r2SCAN gives Ba4Ag2N (I4/mmm) a CIELAB lightness of 62, an a* (CIELAB colour) of 12, a colour coordinate b* of -9 and a C*ab of 15.
r2SCAN gives SrRh6SbAs3 (P-6m2) a CIELAB lightness of 78, an a* (CIELAB colour) of -4, a colour coordinate b* of 4 and a C*ab of 5.
r2SCAN predicts that Y3Cu2Ga9 (Immm) has a CIELAB lightness of 82, an a* (CIELAB colour) of -1, a colour coordinate b* of 3 and a C*ab of 3.
r2SCAN gives YPt3O6 (Cmmm) a CIELAB lightness of 62, an a* (CIELAB colour) of 6, a colour coordinate b* of 0.00 and a C*ab of 6.
r2SCAN gives CoNi (P-6m2) a CIELAB lightness of 88, an a* (CIELAB colour) of -4, a colour coordinate b* of 2 and a C*ab of 5.
r2SCAN predicts that CoSn8 (P-62m) has a CIELAB lightness of 89, an a* (CIELAB colour) of 0.00, a colour coordinate b* of 0.00 and a C*ab of 1.
r2SCAN gives CaLa3S4 (Cmmm) a CIELAB lightness of 50, an a* (CIELAB colour) of 8, a colour coordinate b* of 6 and a C*ab of 10.
r2SCAN gives Pt4AuP (C2/c) a CIELAB lightness of 77, an a* (CIELAB colour) of 0.00, a colour coordinate b* of 3 and a C*ab of 3.
r2SCAN+rVV10 predicts that HgSn3SbAs (P2_1/m) has a CIELAB lightness of 92, an a* (CIELAB colour) of 0.00, a colour coordinate b* of 0.00 and a C*ab of 0.00.
r2SCAN predicts that VNi2Ru (I-4m2) has a CIELAB lightness of 85, an a* (CIELAB colour) of -1, a colour coordinate b* of -2 and a C*ab of 2.
r2SCAN predicts that ScNiRhZn (F-43m) has a CIELAB lightness of 77, an a* (CIELAB colour) of 0.00, a colour coordinate b* of 9 and a C*ab of 9.
r2SCAN predicts that La12Ir6In (Im-3) has a CIELAB lightness of 78, an a* (CIELAB colour) of 2, a colour coordinate b* of 5 and a C*ab of 5.
r2SCAN gives TiFe4Sn (F-43m) a CIELAB lightness of 79, an a* (CIELAB colour) of 1, a colour coordinate b* of 0.00 and a C*ab of 1.
r2SCAN gives HfNi2Pt (P4/mmm) a CIELAB lightness of 82, an a* (CIELAB colour) of 0.00, a colour coordinate b* of 0.00 and a C*ab of 0.00.
r2SCAN gives Ba2Sr2Zn3Si5 (P-6m2) a CIELAB lightness of 70, an a* (CIELAB colour) of 4, a colour coordinate b* of -1 and a C*ab of 4.
r2SCAN gives ZrTi2AuC (P4/mmm) a CIELAB lightness of 77, an a* (CIELAB colour) of -1, a colour coordinate b* of 0.00 and a C*ab of 1.
r2SCAN predicts that VIr2Zn (P4/mmm) has a CIELAB lightness of 81, an a* (CIELAB colour) of 3, a colour coordinate b* of 3 and a C*ab of 4.
r2SCAN gives Y3Cu4Si2 (P-62m) a CIELAB lightness of 74, an a* (CIELAB colour) of -1, a colour coordinate b* of -3 and a C*ab of 4.
r2SCAN gives YPt2GeSi (P4/nmm) a CIELAB lightness of 70, an a* (CIELAB colour) of 2, a colour coordinate b* of 3 and a C*ab of 4.
r2SCAN predicts that LaYZn2Ge2 (P6_3/mmc) has a CIELAB lightness of 76, an a* (CIELAB colour) of 4, a colour coordinate b* of 7 and a C*ab of 8.
r2SCAN predicts that Zr2Pd3Cu2 (C2/m) has a CIELAB lightness of 75, an a* (CIELAB colour) of 3, a colour coordinate b* of -1 and a C*ab of 3.
r2SCAN+rVV10 predicts that ZrTeS (P6_3mc) has a CIELAB lightness of 68, an a* (CIELAB colour) of 9, a colour coordinate b* of 16 and a C*ab of 18.
r2SCAN predicts that Hf3Rh2Sn3 (P-62m) has a CIELAB lightness of 77, an a* (CIELAB colour) of 3, a colour coordinate b* of 0.00 and a C*ab of 3.
r2SCAN gives Mg3Au4In (P4/mmm) a CIELAB lightness of 94, an a* (CIELAB colour) of -1, a colour coordinate b* of 1 and a C*ab of 1.
r2SCAN predicts that Sc5Rh4Ir (P4/mmm) has a CIELAB lightness of 75, an a* (CIELAB colour) of 7, a colour coordinate b* of 22 and a C*ab of 23.
r2SCAN gives ScMgZr (P4/nmm) a CIELAB lightness of 81, an a* (CIELAB colour) of -2, a colour coordinate b* of 3 and a C*ab of 3.
r2SCAN predicts that Hf4IrGa3 (Pmm2) has a CIELAB lightness of 76, an a* (CIELAB colour) of 2, a colour coordinate b* of 4 and a C*ab of 5.
r2SCAN gives CaCu3Al2 (Cmcm) a CIELAB lightness of 82, an a* (CIELAB colour) of 1, a colour coordinate b* of 6 and a C*ab of 6.
r2SCAN gives Ca2PdGa12 (P4/mmm) a CIELAB lightness of 83, an a* (CIELAB colour) of -1, a colour coordinate b* of -1 and a C*ab of 2.
r2SCAN gives MnAl (manganese aluminum) (I4_1/amd) a CIELAB lightness of 77, an a* (CIELAB colour) of 2, a colour coordinate b* of 3 and a C*ab of 4.
r2SCAN gives Sc6Rh5Ag (Immm) a CIELAB lightness of 72, an a* (CIELAB colour) of 8, a colour coordinate b* of 18 and a C*ab of 19.
r2SCAN gives Ag8In (I4/mmm) a CIELAB lightness of 95, an a* (CIELAB colour) of -3, a colour coordinate b* of 14 and a C*ab of 15.